| Compound | Symmetry | Theory | Result |
|---|---|---|---|
| Ta2C | Pnma | r²SCAN | mean Bader charge (Ta) 1.02 e; mean Bader charge (C) -2.04 e |
| Sc4Ni2AlGe4 | C2/m | r²SCAN | mean Bader charge (Sc) 1.52 e; mean Bader charge (Ni) -0.50 e; mean Bader charge (Al) 0.54 e; mean Bader charge (Ge) -1.41 e |
| Br4 Fe1 Li1 Rb1 | I4̄, no. 82 | r2SCAN+U+rVV10 | mean Bader charge (Rb) 0.86 e; mean Bader charge (Li) 0.89 e; mean Bader charge (Fe) 1.21 e; mean Bader charge (Br) -0.74 e |
| Nb2SiSe4 | P21/c | r2SCAN+rVV10 | mean Bader charge (Nb) 1.31 e; mean Bader charge (Si) 0.41 e; mean Bader charge (Se) -0.76 e |
| Nb3 Pt1 Rh2 | P4/mmm, no. 123 | r²SCAN | mean Bader charge (Nb) 1.06 e; mean Bader charge (Rh) -1.03 e; mean Bader charge (Pt) -1.12 e |
| Ca1 Pd8 Pt4 | I4/mmm, no. 139 | r²SCAN | mean Bader charge (Ca) 1.50 e; mean Bader charge (Pd) -0.03 e; mean Bader charge (Pt) -0.31 e |
| Cl7 Cr2 In3 | C2/m, no. 12 | r2SCAN+U+rVV10 | mean Bader charge (In) 0.81 e; mean Bader charge (Cr) 1.39 e; mean Bader charge (Cl) -0.74 e |
| antifluorite Rh₂P | - | r²SCAN | mean Bader charge (Rh) -0.04 e; mean Bader charge (P) 0.08 e |
| Ag2 Ga3 Sc2 | Cmcm, no. 63 | r²SCAN | mean Bader charge (Sc) 1.56 e; mean Bader charge (Ag) -0.65 e; mean Bader charge (Ga) -0.60 e |
| Cu2 Pd1 Zn3 | P4/mmm, no. 123 | r²SCAN | mean Bader charge (Pd) -0.50 e; mean Bader charge (Cu) -0.16 e; mean Bader charge (Zn) 0.28 e |
| Y2PdAu | Amm2 | r²SCAN | mean Bader charge (Y) 1.69 e; mean Bader charge (Pd) -1.62 e; mean Bader charge (Au) -1.77 e |
| Cs1 O8 Ru1 S2 | C2/m, no. 12 | r²SCAN | mean Bader charge (Cs) 0.93 e; mean Bader charge (Ru) 1.73 e; mean Bader charge (S) 4.06 e; mean Bader charge (O) -1.35 e |
| K1 Rb1 S1 Se1 | P3m1, no. 156 | r2SCAN+rVV10 | mean Bader charge (Rb) 0.80 e; mean Bader charge (K) 0.80 e; mean Bader charge (Se) -0.69 e; mean Bader charge (S) -0.90 e |
| Rh1 Ti2 Zn1 | P4/mmm, no. 123 | r²SCAN | mean Bader charge (Ti) 1.31 e; mean Bader charge (Rh) -1.63 e; mean Bader charge (Zn) -0.99 e |
| Ge1 La1 Pd1 | P6̄m2, no. 187 | r²SCAN | mean Bader charge (La) 1.58 e; mean Bader charge (Pd) -0.90 e; mean Bader charge (Ge) -0.67 e |
| Ga7 Zn1 | Fm3̄m, no. 225 | r²SCAN | mean Bader charge (Zn) 0.11 e; mean Bader charge (Ga) -0.02 e |